| Formula | Symmetry | Functional | Remark | Result |
|---|---|---|---|---|
| cubic ordered Mg0.75Zn0.25S | P-43m | r²SCAN | signs depend on the cell's orientation | r41 (ionic) 0.34 pm/V |
| MgGa2Te3Se | P1 | r2SCAN and r2SCAN+rVV10 | signs depend on the cell's orientation | r41 (ionic) 0.46 pm/V; r52 (ionic) 0.52 pm/V; r63 (ionic) -0.03 pm/V; r23 (ionic) 0.27 pm/V; r51 (ionic) -0.36 pm/V; r13 (ionic) -0.12 pm/V |
| orthorhombic ordered Cd0.25Zn0.75Se | Amm2 | r2SCAN and r2SCAN+rVV10 | signs depend on the cell's orientation | r42 (ionic) -0.36 pm/V; r23 (ionic) -0.35 pm/V; r51 (ionic) 0.48 pm/V; r13 (ionic) 0.28 pm/V; r33 (ionic) 0.00 pm/V |
| MgZn7O8 | Cm | r²SCAN | signs depend on the cell's orientation | r11 (ionic) -0.03 pm/V; r21 (ionic) -0.36 pm/V; r31 (ionic) -0.36 pm/V; r62 (ionic) -0.07 pm/V; r53 (ionic) -0.08 pm/V; r42 (ionic) 0.12 pm/V |